DFT results

[MACE-MPA-0 (machine-learned potential)] monoclinic NaZnCdInS₄ (space group Cm, #8): unit cell volume = 401.2 Å³, number of formula units Z = 2, volume per atom = 25.08 Å³